Computed values

r2SCAN meta-GGA predicts that an ilmenite-type MgGeO3(01-12) slab (top layer O, then O and Mg, from the bulk band edges) has a CBM depth below vacuum of 2.42 eV.

HSE06 hybrid DFT predicts that an α-BaZr(PO4)2(100) slab (top layer O, then O and P, from the bulk band edges) has a CBM depth below vacuum of 4.32 eV.

HSE06 hybrid DFT predicts that a Tl2Cu2GeTe4(110) slab (No. 42) (4.1 Å slab) has a CBM depth below vacuum of 4.25 eV.

HSE06 hybrid DFT gives a K3BP2(110) slab (No. 15) (top layer P, then K, from the bulk band edges) a CBM depth below vacuum of 1.59 eV.

r2SCAN+rVV10 gives the (100) surface of CsCl-type CsI (Pm-3m) (ending in half a plane of Cs over I, from the bulk band edges) a CBM depth below vacuum of -0.81 eV. In experiments on CsI (Pm-3m), the surface electron affinity is 0.1 eV.

HSE06 hybrid DFT predicts that a BaLaAgS3(010) slab (No. 11) (8.5 Å slab) has a CBM depth below vacuum of 2.41 eV.

HSE06 hybrid DFT predicts that the (011) surface of PBr7 (Pnma) (ending in half a plane of Br over Br, Br, 2 Br and Br, from the bulk band edges) has a CBM depth below vacuum of 5.01 eV.

r2SCAN meta-GGA predicts that the (112) surface of AgCuHgSiS4 (I-4) (ending in half a plane of S over 2 S, from the bulk band edges) has a CBM depth below vacuum of 4.97 eV.

r2SCAN meta-GGA gives the (101) surface of GaAlTeO6 (P42nm) (ending in O over Ga, O, O and Te, from the bulk band edges) a CBM depth below vacuum of 4.85 eV.

mBEEF gives the (11-20) surface of ZnWN2 (P63/mmc) (4.3 Å film) a CBM depth below vacuum of 3.99 eV.

HSEsol gives a LaHS2(110) slab (No. 11) (10.1 Å slab) a CBM depth below vacuum of 1.33 eV.

r2SCAN+rVV10 predicts that the (010) surface of Hg2CdS3 (Cc) (ending in HgCdS2 over HgCdS2, from the bulk band edges) has a CBM depth below vacuum of 5.67 eV.

HSE06 hybrid DFT gives the (010) surface of Y2Cu2O5 (Pnma) (ending in Y over 2 O, from the bulk band edges) a CBM depth below vacuum of 2.01 eV.

r2SCAN meta-GGA predicts that a CaBiO3(10-1) slab (No. 14) (top layer O, then O and O, from the bulk band edges) has a CBM depth below vacuum of 3.96 eV.

HSE06 hybrid DFT predicts that a half-Heusler ScPdSb(110) slab (top layer ScPdSb, then ScPdSb, from the bulk band edges) has a CBM depth below vacuum of 3.47 eV.

r2SCAN meta-GGA gives the (001) surface of Cu2SiSe3 (Cc) (ending in half a plane of Se over 2 Cu, from the bulk band edges) a CBM depth below vacuum of 5.13 eV.

r2SCAN+rVV10 gives an ordered Mg0.25Zn0.75Te(110) slab (No. 121) (top layer Zn2Te, then Te, from the bulk band edges) a CBM depth below vacuum of 3.65 eV.

r2SCAN+U predicts that the (1-13) surface of FeCrF5 (P-1) (ending in F over FeCrF3, from the bulk band edges) has a CBM depth below vacuum of 3.86 eV.

HSE06 hybrid DFT predicts that a Cu2BeGeTe4(103) slab (No. 82) (top layer Cu, then Te, from the bulk band edges) has a CBM depth below vacuum of 4.93 eV.

r2SCAN+U gives a perovskite TlCrO3(010) slab (top layer O, then Cr, from the bulk band edges) a CBM depth below vacuum of 5.27 eV.

HSE06 hybrid DFT gives a VFe4AlSi2(11-20) slab (No. 166) (top layer VFe4AlSi2, then VFe4AlSi2, from the bulk band edges) a CBM depth below vacuum of 3.38 eV.

rev-vdW-DF2 gives an atomically thin sheet of ordered Hf0.75Ti0.25SSe (No. 8) (2 monolayers) a CBM depth below vacuum of 5.58 eV.

r2SCAN+rVV10 gives a CuHg2AlTe4(110) slab (No. 31) (top layer Al, then Te, from the bulk band edges) a CBM depth below vacuum of 4.37 eV.

HSE06 hybrid DFT gives an ordered Sb2Se2.625S0.375(001) slab (No. 2) (top layer 4 Se, then 4 Sb, from the bulk band edges) a CBM depth below vacuum of 4.02 eV.

HSE06 hybrid DFT gives a ZnGeAsP(110) slab (No. 9) (top layer a half layer of As, then Zn, from the bulk band edges) a CBM depth below vacuum of 3.35 eV.

HSE06 hybrid DFT gives a Sr6CaZr(BO3)6(3-2-12) slab (No. 148) (top layer O, then O, from the bulk band edges) a CBM depth below vacuum of 0.93 eV.

BEEF-vdW predicts that a SrSn2Te3(100) slab (No. 71) (9.1 Å slab) has a CBM depth below vacuum of 3.39 eV.

r2SCAN meta-GGA gives an ordered Sr0.5Ca0.5CO3(100) slab (No. 26) (top layer O, then SrCO, from the bulk band edges) a CBM depth below vacuum of 1.66 eV.

HSE06 hybrid DFT predicts that an InGaAlSb3(010) slab (No. 44) (top layer InGaAlSb3, then InGaAlSb3, from the bulk band edges) has a CBM depth below vacuum of 3.94 eV.

HSE06 hybrid DFT predicts that an orthorhombic La2Ti2O7(010) slab (No. 36) (top layer O, then LaO, from the bulk band edges) has a CBM depth below vacuum of 3.04 eV.

HISS predicts that a Fr2TlAlF6(110) slab (No. 225) (6.4 Å slab) has a CBM depth below vacuum of 1.43 eV.

HSE06 hybrid DFT gives a rutile-type PdF2(100) slab (top layer F, then Pd, from the bulk band edges) a CBM depth below vacuum of 4.97 eV.